Computed values

Substitutional Cu on the Mg site in α-Mg3As2 was studied in r2SCAN with HSE06 band edges (remark: further charges may be stable), where its unpaired electrons (charge 0) equals 1 and its unpaired electrons (charge -1) equals 0.00.
Within r2SCAN with HSE06 band edges, N on O's site in Y4Ga2O9 in P21/c (site 4e at 0.32 0.73 0.39) is found to have a unpaired electrons (charge +3) of 0.00, a unpaired electrons (charge +2) of 1, a unpaired electrons (charge +1) of 0.00, a unpaired electrons (charge 0) of 1 and a unpaired electrons (charge -1) of 0.00.
Within r2SCAN with HSE06 band edges, In vacancy in AgInW2O8 in P2/c is found to have a unpaired electrons (charge -2) of 1 and a unpaired electrons (charge -3) of 0.00.
A Se interstitial in orthorhombic TaCuRb2Se4 in No. 70 was studied in r2SCAN+rVV10 with HSE06 band edges, where its unpaired electrons (charge +1) equals 1, its unpaired electrons (charge 0) equals 0.00, its unpaired electrons (charge -1) equals 1 and its unpaired electrons (charge -2) equals 0.00.
Within r2SCAN with HSE06 band edges, substitutional Cl on the O site in monoclinic Lu2O4 in No. 12 (on the 4i (0.4, 0, 0.55) site) is found to have a unpaired electrons (charge +1) of 0.00, a unpaired electrons (charge 0) of 1 and a unpaired electrons (charge -1) of 0.00.
Substitutional Y on the Ca site in orthorhombic PdCa2O4 in No. 55 was studied in r2SCAN with HSE06 band edges (remark: further charges may be stable), where its unpaired electrons (charge +1) equals 0.00 and its unpaired electrons (charge 0) equals 1.
Within r2SCAN+rVV10 with HSE06 band edges, substitutional P on the S site in orthorhombic BaTeS3 in No. 62 (8d site (0.12, 0.51, 0.84)) is found to have a unpaired electrons (charge +3) of 0.00, a unpaired electrons (charge +2) of 1, a unpaired electrons (charge +1) of 0.00, a unpaired electrons (charge 0) of 1 and a unpaired electrons (charge -1) of 0.00.
Within r2SCAN with HSE06 band edges, a N-on-Ga antisite defect in tetragonal GaZn2PN4 in No. 82 is found to have a unpaired electrons (charge +2) of 0.00, a unpaired electrons (charge +1) of 1, a unpaired electrons (charge 0) of 0.00, a unpaired electrons (charge -1) of 1 and a unpaired electrons (charge -2) of 0.00.